DFT results

Compound, Symmetry, System, experiment, Functional, Remark, Result
Ag₂NiTi₂S₆, "P3̄1m, No. 162", -, -, r²SCAN, -, occupation n_4d per Ag atom 9.8; Ag 4d-band center vs. VBM (occupied states) -3.53 eV; occupation n_3d per Ni atom 8.5; Ni 3d-band center vs. VBM (occupied states) -2.39 eV; occupation n_3d per Ti atom 2.6; Ti 3d-band center vs. VBM (occupied states) -3.23 eV
Co(CH₄N₂S)₂(SCN)₂, "P1̄, No. 2", -, -, r2SCAN+rVV10, -, E above hull 109 meV per atom; crystal binding energy relative to isolated atoms 4.31 eV/atom; theoretical density 2.01 g/cc
rhombohedral BiAlO₃, "R3c, No. 161", -, -, r²SCAN, -, "κL along a at 300 K (BTE, r2SCAN) 4.66 W/m-K; b-axis lattice thermal conductivity at 300 K from the Boltzmann transport equation with r2SCAN 4.66 W/m-K; lattice thermal conductivity along [001] at 300 K obtained by solving the BTE with r2SCAN force constants 5.09 W/m-K; phonon mean free path at 50% cumulative lattice thermal conductivity at 300 K (BTE, r2SCAN) 43.6 nm; κL (avg., isotopically pure, 300 K, r2SCAN-BTE) 4.80 W/m-K; four-phonon contribution to the total scattering rate of heat-carrying phonons at 300 K (BTE, r2SCAN) 13.5 %"
Tl₃Ce₃InS₈, "R3̄m, No. 166", -, -, r2SCAN+rVV10, -, occupation n_6s per Tl atom 1.9; barycentre of the filled part of the Tl 6s band referenced to the Fermi energy -4.63 eV; occupation n_6p per Tl atom 0.9; occupation n_5d per Ce atom 1.9
amorphous Te₀.₃₁Ge₀.₃Si₀.₂₉As₀.₁, -, -, -, r2SCAN with HSE06's shift, a learned potential made the glass, refractive index n at λ = 1550 nm 4.250
alpha-manganese(II) sulfide, -, -, "Debye temperature = 318 K (diffraction, neutral-atom scattering factors, X-ray Debye-Waller factors)", r²SCAN, -, Pugh ratio (K/G) 1.76; longitudinal elastic wave velocity (vl) 5.94 km/s; transverse speed of sound 3.37 km/s; Debye sound velocity vD 3.75 km/s; θD 432 K; minimum lattice thermal conductivity 1.1 W/m-K
Bi₂TeS₂, "R3̄m, No. 166", -, -, r2SCAN+rVV10, without LO-TO splitting, highest-frequency Γ mode without LO–TO splitting 243 cm-1
Rb2ReCl6, Fm-3m, -, -, PBEsol, not the ground state, max. atomic spin moment ms 1.915 μB
Y₃Pt₂Si₂, "Cmcm, No. 63", "(021)-oriented surface, terminated by a half layer of Pt, with Y beneath", -, r²SCAN, -, WF 2.99 eV
Y₂CuGa₂, "C2/m, No. 12", -, -, r²SCAN, -, electric field gradient (EFG) Vzz at copper nuclei 3.64 ×10²¹ V/m²; asymmetry parameter of the electric field gradient at Cu 0.22; magnitude of the Cu quadrupole coupling constant 19.4 MHz; maximum copper nuclear quadrupole resonance (NQR) frequency 9.77 MHz
Na₂MgCdF₆, "P2₁/c, No. 14", -, -, r²SCAN, -, E above hull 20 meV per atom; crystal binding energy relative to isolated atoms 4.10 eV/atom; theoretical density 3.96 g/cc
MgZnTe2, P3m1, electrons, -, r2SCAN + spin-orbit coupling, -, peak τ-scaled power factor σS²/τ at 600 K under the constraint abs(S) ≥ 100 μV K⁻¹ 4.4 ×10¹⁰ W/(m K² s)